{"formula": "La2O2(SO4) (lanthanum oxysulfate)", "sg": "#15", "xc": "DFT (r2SCAN)", "slope of E_g versus pressure [meV/GPa]": 13.2, "calculated V(dE_g/dV) [eV]": -1.46, "calculated rate of change of the minimum vertical gap with the natural logarithm of volume [eV]": -1.91, "K [GPa]": 111}
{"formula": "KSr2TaO5", "sg": "#71", "xc": "DFT (r2SCAN)", "slope of E_g versus pressure [meV/GPa]": 5.8, "calculated V(dE_g/dV) [eV]": -0.60, "calculated rate of change of the minimum vertical gap with the natural logarithm of volume [eV]": -0.49, "K [GPa]": 104}
{"formula": "SrNiF6", "sg": "#166", "xc": "r2SCAN+U", "slope of E_g versus pressure [meV/GPa]": -8.0, "calculated V(dE_g/dV) [eV]": 0.53, "calculated rate of change of the minimum vertical gap with the natural logarithm of volume [eV]": 0.53, "K [GPa]": 65.7}
{"formula": "SrCaAg2As2", "sg": "#164", "xc": "DFT (r2SCAN)", "slope of E_g versus pressure [meV/GPa]": 58.6, "calculated V(dE_g/dV) [eV]": -3.14, "calculated rate of change of the minimum vertical gap with the natural logarithm of volume [eV]": -3.14, "K [GPa]": 53.6}